| compound | space group | method | remark | result |
|---|---|---|---|---|
| α-B | R-3m | DFT-r2SCAN | - | unit cell volume (hexagonal axes) 259.9 Å³; number of atoms in the cell 36; volume per atom 7.220 Å³ |
| TmInO3 | R32 | DFT-r2SCAN | - | volume of the unit cell (hexagonal axes, 30 atoms) 398.7 Å³ |
| Sr$_{2}$In$_{6}$Ga | P-3m1 | DFT-r2SCAN | - | unit-cell volume (Z = 1) 246.1 Å³; volume per atom 27.35 Å³ |
| CuAu-ordered InGaSb$_{2}$ | - | PBEsol+D3(BJ) | - | volume of the conventional unit cell 124.2 Å³; number of formula units Z 1 |
| BiInGa2O6 | P-3m1 | SevenNet-l3i5 (machine-learned potential) | - | cell volume (Z = 1) 129.0 Å³ |
| Sr$_{2}$Si$_{3}$Al$_{5}$ | P-4m2 | GAM | doubtful: it relaxed to a cell whose proportions differ from the given one's by over 8% | volume of the conventional unit cell (Z = 1) 190.6 Å³ |
| TiRuO$_{3}$ | Cc | SevenNet-l3i5 (machine-learned potential) | - | cell volume V (20 atoms) 208.6 Å³ |
| CsAgSe | Pnma | r²SCAN+rVV10 | - | unit cell volume 490.4 Å³; number of atoms in the cell 12 |
| TiSnO4 | I41/amd | DFT-HSE06 | - | unit cell volume 287.9 Å³; number of formula units Z 4 |
| Ag2S | P212121 | PET-OMAD-S (machine-learned potential) | - | unit cell volume 208.4 Å³; number of atoms in the cell 12; volume per atom 17.36 Å³ |
| rock-salt HfN | Fm-3m | DFT-r2SCAN | - | volume of the unit cell (Z = 4) 92.67 Å³ |
| In4AlP4Sb | Imm2 | CHGNet 0.3.0 (machine-learned potential) | - | unit cell volume (20 atoms) 531.7 Å³ |
| RbScTiO4 | R-3 | r²SCAN+rVV10 | - | volume of the unit cell (hexagonal axes) 721.1 Å³; number of atoms in the cell 42; volume per atom 17.17 Å³ |
| BiB$_{3}$O$_{3}$S$_{3}$ | R3 | HSE06+D3 | - | unit cell volume (hexagonal axes, Z = 3) 515.4 Å³; volume per atom 17.18 Å³ |
| BiSBr | P2$_{1}$/m | r²SCAN+rVV10 | - | volume of the conventional unit cell 181.8 Å³; number of formula units Z 2 |
| Cs$_{4}$Cu$_{2}$Cd$_{5}$S$_{8}$ | C2 | DFT-r2SCAN | - | volume of the unit cell (38 atoms) 1040 Å³ |
| NaSb$_{3}$O$_{4}$I$_{2}$ | Amm2 | DFT-r2SCAN | - | unit-cell volume 401.2 Å³; number of atoms in the cell 20; volume per atom 20.06 Å³ |
| Cu$_{2}$FeH$_{6}$ | Fm-3m | DFT-r2SCAN | - | unit cell volume 228.3 Å³; number of formula units Z 4 |
| MgPbSSe | R3m | DFT (LDA) | - | unit cell volume (hexagonal axes) 272.2 Å³; number of atoms in the cell 12 |
| Ti$_{2}$VB$_{2}$C$_{2}$ | R3m | DFT-PBEsol | - | unit-cell volume (hexagonal axes, Z = 3) 187.3 Å³ |
| Zn$_{3}$GeO$_{4}$ | R3m | DFT-PBE | - | cell volume V (hexagonal axes) 307.1 Å³; number of atoms in the cell 24; volume per atom 12.80 Å³ |
| Mn6SSe2Te3 | Pm | DFT-r2SCAN | not the ground state | conventional cell volume (12 atoms) 339.6 Å³ |
| Ba$_{6}$Ru$_{2}$N$_{6}$O | R-3 | DFT-PBEsol | - | unit cell volume (hexagonal axes) 932.6 Å³; number of formula units Z 3; volume per atom 20.72 Å³ |
| Y$_{2}$Hf$_{2}$GeSi | P4mm | PET-OMat-S (machine-learned potential) | - | cell volume V (6 atoms) 135.1 Å³ |